First-principles data

Formula & Space group & System & Theory & Electronic heat capacity coefficient [mJ/(mol K²)] & experimental value \\
\hline
Ni3Zn3Ga & R-3m & - & PBEsol+DMFT & 6.132 & - \\
NbCu4 & I4/m & - & PBEsol+DMFT & 9.255 & - \\
TaNbN2 & P-3m1 & -0.75% biaxial strain in the (11-20) plane & PBEsol+DMFT & 2.708 & - \\
Ta5Mo2 & I4/mmm & (001) surface, 11.4 Å film & PBEsol+DMFT & 16.527 & - \\
CrB-type YCo & - & - & PBEsol+DMFT & 6.542 & - \\
TiBrI2 & Ama2 & - & PBEsol+DMFT & 53.08 & - \\
Dy2Ni2Te & P-6m2 & - & PBEsol+DMFT & 13.290 & - \\
HfV$_2$MoN$_2$ & Imm2, no. 44 & - & PBEsol+DMFT & 10.512 & - \\
A15 Fe & Pm-3n & -1.2% biaxial strain in the (001) plane & PBEsol+DMFT & 36.42 & unstrained Fe (bcc, Im-3m): Sommerfeld coefficient = 5 mJ/(mol K²) \\
CrB-type manganese monoboride (MnB) & - & - & PBEsol+DMFT & 18.252 & MnB (Pnma): Sommerfeld coefficient = 5.48 mJ/(mol K²) \\
VPt$_2$Si$_3$ & P$\bar{4}$m2, no. 115 & - & PBEsol+DMFT & 35.250 & - \\
Pd$_2$Se$_3$ & R$\bar{3}$m, no. 166 & - & PBEsol+DMFT & 3.965 & - \\